DFT results

We ran PBEsol, harmonic on CaMg₄Ge₃ (P4/mmm) (element: Ca) and found that its softest optical mode frequency at q = 0 in GGA-PBEsol (negative if unstable) is 44 1/cm, its highest Γ-point phonon frequency without LO-TO splitting (PBEsol) is 290 1/cm, its PBEsol-calculated frequency of the lowest-lying cell-doubling phonon (negative for an unstable mode) is 19 1/cm, its PBEsol minimum phonon frequency ω_min (negative if imaginary, otherwise set to 0) is 0 1/cm, its upper edge of the PBEsol phonon spectrum is 307 1/cm and its centroid of the PBEsol phonon density of states is 174 1/cm.

We ran PBEsol, harmonic on AgBiOSe (P4/nmm) and found that its softest optical mode frequency at q = 0 in GGA-PBEsol (negative if unstable) is 39 1/cm, its highest Γ-point phonon frequency without LO-TO splitting (PBEsol) is 397 1/cm, its PBEsol-calculated frequency of the lowest-lying cell-doubling phonon (negative for an unstable mode) is 20 1/cm, its PBEsol minimum phonon frequency ω_min (negative if imaginary, otherwise set to 0) is 0 1/cm, its highest PBEsol phonon frequency is 467 1/cm and its centroid of the PBEsol phonon density of states is 159 1/cm.

We ran PBEsol, harmonic on AlP₂ (Pa3̄) and found that its softest optical mode frequency at q = 0 in GGA-PBEsol (negative if unstable) is 116 1/cm, its highest Γ-point phonon frequency without LO-TO splitting (PBEsol) is 484 1/cm, its PBEsol-calculated frequency of the lowest-lying cell-doubling phonon (negative for an unstable mode) is 84 1/cm, its PBEsol minimum phonon frequency ω_min (negative if imaginary, otherwise set to 0) is 0 1/cm, its upper edge of the PBEsol phonon spectrum is 484 1/cm and its centroid of the PBEsol phonon density of states is 253 1/cm.

We ran PBEsol, harmonic on Pb2CdF6 (P-62m) and found that its softest optical mode frequency at q = 0 in GGA-PBEsol (negative if unstable) is 31 1/cm, its highest Γ-point phonon frequency without LO-TO splitting (PBEsol) is 390 1/cm, its PBEsol-calculated frequency of the lowest-lying cell-doubling phonon (negative for an unstable mode) is -75 1/cm, its PBEsol minimum phonon frequency ω_min (negative if imaginary, otherwise set to 0) is -75 1/cm and its upper edge of the PBEsol phonon spectrum is 390 1/cm.

We ran PBEsol, harmonic on AgTiF₅ (Imm2) and found that its softest optical mode frequency at q = 0 in GGA-PBEsol (negative if unstable) is -91 1/cm, its highest Γ-point phonon frequency without LO-TO splitting (PBEsol) is 704 1/cm, its PBEsol-calculated frequency of the lowest-lying cell-doubling phonon (negative for an unstable mode) is -81 1/cm, its PBEsol minimum phonon frequency ω_min (negative if imaginary, otherwise set to 0) is -91 1/cm and its upper edge of the PBEsol phonon spectrum is 734 1/cm.

We ran PBEsol, harmonic on SrRh₂B₂ (I4/mmm) and found that its softest optical mode frequency at q = 0 in GGA-PBEsol (negative if unstable) is 100 1/cm, its highest Γ-point phonon frequency without LO-TO splitting (PBEsol) is 548 1/cm, its PBEsol-calculated frequency of the lowest-lying cell-doubling phonon (negative for an unstable mode) is 58 1/cm, its PBEsol minimum phonon frequency ω_min (negative if imaginary, otherwise set to 0) is 0 1/cm, its upper edge of the PBEsol phonon spectrum is 643 1/cm and its centroid of the PBEsol phonon density of states is 300 1/cm.

We ran PBEsol, harmonic on PbCl₂ (lead(II) chloride) (Fm3̄m) and found that its softest optical mode frequency at q = 0 in GGA-PBEsol (negative if unstable) is 78 1/cm, its highest Γ-point phonon frequency without LO-TO splitting (PBEsol) is 177 1/cm, its PBEsol-calculated frequency of the lowest-lying cell-doubling phonon (negative for an unstable mode) is 33 1/cm, its PBEsol minimum phonon frequency ω_min (negative if imaginary, otherwise set to 0) is 0 1/cm, its upper edge of the PBEsol phonon spectrum is 207 1/cm and its centroid of the PBEsol phonon density of states is 107 1/cm.

We ran PBEsol, harmonic on SrPt₃P (P4mm) and found that its softest optical mode frequency at q = 0 in GGA-PBEsol (negative if unstable) is 82 1/cm, its highest Γ-point phonon frequency without LO-TO splitting (PBEsol) is 415 1/cm, its PBEsol-calculated frequency of the lowest-lying cell-doubling phonon (negative for an unstable mode) is 51 1/cm, its PBEsol minimum phonon frequency ω_min (negative if imaginary, otherwise set to 0) is 0 1/cm, its upper edge of the PBEsol phonon spectrum is 425 1/cm and its centroid of the PBEsol phonon density of states is 152 1/cm.

We ran PBEsol, harmonic on CsSrRu4As4 (P4/mmm) and found that its softest optical mode frequency at q = 0 in GGA-PBEsol (negative if unstable) is 45 1/cm, its highest Γ-point phonon frequency without LO-TO splitting (PBEsol) is 285 1/cm, its PBEsol-calculated frequency of the lowest-lying cell-doubling phonon (negative for an unstable mode) is 22 1/cm, its PBEsol minimum phonon frequency ω_min (negative if imaginary, otherwise set to 0) is 0 1/cm, its upper edge of the PBEsol phonon spectrum is 293 1/cm and its centroid of the PBEsol phonon density of states is 170 1/cm.

We ran PBEsol, harmonic on Y₂Ge₃ (Immm) and found that its softest optical mode frequency at q = 0 in GGA-PBEsol (negative if unstable) is 89 1/cm, its highest Γ-point phonon frequency without LO-TO splitting (PBEsol) is 241 1/cm, its PBEsol-calculated frequency of the lowest-lying cell-doubling phonon (negative for an unstable mode) is -8 1/cm and its upper edge of the PBEsol phonon spectrum is 241 1/cm.

When NaLi₃F₄ (R3̄m) is calculated with PBEsol, harmonic, the softest optical mode frequency at q = 0 in GGA-PBEsol (negative if unstable) is 117 1/cm, the highest Γ-point phonon frequency without LO-TO splitting (PBEsol) is 589 1/cm, the PBEsol-calculated frequency of the lowest-lying cell-doubling phonon (negative for an unstable mode) is 61 1/cm, the PBEsol minimum phonon frequency ω_min (negative if imaginary, otherwise set to 0) is 0 1/cm, the upper edge of the PBEsol phonon spectrum is 599 1/cm and the centroid of the PBEsol phonon density of states is 285 1/cm.

We ran PBEsol, harmonic on KNa₃Cl₄ (Pm3̄m) and found that its softest optical mode frequency at q = 0 in GGA-PBEsol (negative if unstable) is 63 1/cm, its highest Γ-point phonon frequency without LO-TO splitting (PBEsol) is 236 1/cm, its PBEsol-calculated frequency of the lowest-lying cell-doubling phonon (negative for an unstable mode) is 48 1/cm, its PBEsol minimum phonon frequency ω_min (negative if imaginary, otherwise set to 0) is 0 1/cm, its upper edge of the PBEsol phonon spectrum is 259 1/cm and its centroid of the PBEsol phonon density of states is 126 1/cm.

We ran PBEsol, harmonic on cubic lithium zinc antimonide (element: Sb) and found that its softest optical mode frequency at q = 0 in GGA-PBEsol (negative if unstable) is 154 1/cm, its highest Γ-point phonon frequency without LO-TO splitting (PBEsol) is 292 1/cm, its PBEsol-calculated frequency of the lowest-lying cell-doubling phonon (negative for an unstable mode) is 36 1/cm, its PBEsol minimum phonon frequency ω_min (negative if imaginary, otherwise set to 0) is 0 1/cm, its upper edge of the PBEsol phonon spectrum is 330 1/cm and its centroid of the PBEsol phonon density of states is 173 1/cm.

When CaCo₂Si₂ (I4/mmm) is calculated with PBEsol, harmonic, the softest optical mode frequency at q = 0 in GGA-PBEsol (negative if unstable) is 217 1/cm, the highest Γ-point phonon frequency without LO-TO splitting (PBEsol) is 403 1/cm, the PBEsol-calculated frequency of the lowest-lying cell-doubling phonon (negative for an unstable mode) is 117 1/cm, the PBEsol minimum phonon frequency ω_min (negative if imaginary, otherwise set to 0) is 0 1/cm, the upper edge of the PBEsol phonon spectrum is 403 1/cm and the centroid of the PBEsol phonon density of states is 266 1/cm.

When Hf6ZnSb2 (P-62m) (element: Sb) is calculated with PBEsol, harmonic, the softest optical mode frequency at q = 0 in GGA-PBEsol (negative if unstable) is 86 1/cm, the highest Γ-point phonon frequency without LO-TO splitting (PBEsol) is 257 1/cm, the PBEsol-calculated frequency of the lowest-lying cell-doubling phonon (negative for an unstable mode) is 55 1/cm, the PBEsol minimum phonon frequency ω_min (negative if imaginary, otherwise set to 0) is 0 1/cm, the upper edge of the PBEsol phonon spectrum is 273 1/cm and the centroid of the PBEsol phonon density of states is 133 1/cm.

When CaZnB₂ (R3m) is calculated with PBEsol, harmonic, the softest optical mode frequency at q = 0 in GGA-PBEsol (negative if unstable) is 135 1/cm, the highest Γ-point phonon frequency without LO-TO splitting (PBEsol) is 562 1/cm, the PBEsol-calculated frequency of the lowest-lying cell-doubling phonon (negative for an unstable mode) is 71 1/cm, the PBEsol minimum phonon frequency ω_min (negative if imaginary, otherwise set to 0) is 0 1/cm, the upper edge of the PBEsol phonon spectrum is 743 1/cm and the centroid of the PBEsol phonon density of states is 342 1/cm.

We ran PBEsol, harmonic on SrRh₂Ge₂ (I4/mmm) (element: Ge) and found that its softest optical mode frequency at q = 0 in GGA-PBEsol (negative if unstable) is 125 1/cm, its highest Γ-point phonon frequency without LO-TO splitting (PBEsol) is 263 1/cm, its PBEsol-calculated frequency of the lowest-lying cell-doubling phonon (negative for an unstable mode) is 70 1/cm, its PBEsol minimum phonon frequency ω_min (negative if imaginary, otherwise set to 0) is 0 1/cm, its upper edge of the PBEsol phonon spectrum is 263 1/cm and its centroid of the PBEsol phonon density of states is 166 1/cm.

We ran PBEsol, harmonic on CsCdAs (P63/mmc) (element: Cs) and found that its softest optical mode frequency at q = 0 in GGA-PBEsol (negative if unstable) is 36 1/cm, its highest Γ-point phonon frequency without LO-TO splitting (PBEsol) is 188 1/cm, its PBEsol-calculated frequency of the lowest-lying cell-doubling phonon (negative for an unstable mode) is 21 1/cm, its PBEsol minimum phonon frequency ω_min (negative if imaginary, otherwise set to 0) is 0 1/cm, its upper edge of the PBEsol phonon spectrum is 205 1/cm and its centroid of the PBEsol phonon density of states is 91 1/cm.

We ran PBEsol, harmonic on CsInPo₂ (I4/mcm) and found that its softest optical mode frequency at q = 0 in GGA-PBEsol (negative if unstable) is 29 1/cm, its highest Γ-point phonon frequency without LO-TO splitting (PBEsol) is 157 1/cm, its PBEsol-calculated frequency of the lowest-lying cell-doubling phonon (negative for an unstable mode) is 16 1/cm, its PBEsol minimum phonon frequency ω_min (negative if imaginary, otherwise set to 0) is 0 1/cm, its upper edge of the PBEsol phonon spectrum is 160 1/cm and its centroid of the PBEsol phonon density of states is 72 1/cm.

When MgBC (P6̄m2) is calculated with PBEsol, harmonic, the softest optical mode frequency at q = 0 in GGA-PBEsol (negative if unstable) is 275 1/cm, the highest Γ-point phonon frequency without LO-TO splitting (PBEsol) is 1039 1/cm, the PBEsol-calculated frequency of the lowest-lying cell-doubling phonon (negative for an unstable mode) is -98 1/cm, the PBEsol minimum phonon frequency ω_min (negative if imaginary, otherwise set to 0) is -171 1/cm and the upper edge of the PBEsol phonon spectrum is 1053 1/cm.

When Li2TiSiO5 (P4/nmm) is calculated with PBEsol, harmonic, the softest optical mode frequency at q = 0 in GGA-PBEsol (negative if unstable) is -35 1/cm, the highest Γ-point phonon frequency without LO-TO splitting (PBEsol) is 983 1/cm, the PBEsol-calculated frequency of the lowest-lying cell-doubling phonon (negative for an unstable mode) is -91 1/cm, the PBEsol minimum phonon frequency ω_min (negative if imaginary, otherwise set to 0) is -91 1/cm and the upper edge of the PBEsol phonon spectrum is 1027 1/cm.

When KH₄F₅ (P422) is calculated with PBEsol, harmonic, the softest optical mode frequency at q = 0 in GGA-PBEsol (negative if unstable) is 44 1/cm, the highest Γ-point phonon frequency without LO-TO splitting (PBEsol) is 3351 1/cm, the PBEsol-calculated frequency of the lowest-lying cell-doubling phonon (negative for an unstable mode) is 29 1/cm, the PBEsol minimum phonon frequency ω_min (negative if imaginary, otherwise set to 0) is 0 1/cm, the upper edge of the PBEsol phonon spectrum is 3354 1/cm and the centroid of the PBEsol phonon density of states is 738 1/cm.

When LiTiAs (Pnma) is calculated with PBEsol, harmonic, the softest optical mode frequency at q = 0 in GGA-PBEsol (negative if unstable) is 112 1/cm, the highest Γ-point phonon frequency without LO-TO splitting (PBEsol) is 491 1/cm, the PBEsol-calculated frequency of the lowest-lying cell-doubling phonon (negative for an unstable mode) is 72 1/cm, the PBEsol minimum phonon frequency ω_min (negative if imaginary, otherwise set to 0) is 0 1/cm, the upper edge of the PBEsol phonon spectrum is 491 1/cm and the centroid of the PBEsol phonon density of states is 275 1/cm.

When Ca3Y5As4 (R-3m) (element: Ca) is calculated with PBEsol, harmonic, the softest optical mode frequency at q = 0 in GGA-PBEsol (negative if unstable) is 38 1/cm, the highest Γ-point phonon frequency without LO-TO splitting (PBEsol) is 217 1/cm, the PBEsol-calculated frequency of the lowest-lying cell-doubling phonon (negative for an unstable mode) is 10 1/cm, the PBEsol minimum phonon frequency ω_min (negative if imaginary, otherwise set to 0) is 0 1/cm, the upper edge of the PBEsol phonon spectrum is 217 1/cm and the centroid of the PBEsol phonon density of states is 141 1/cm.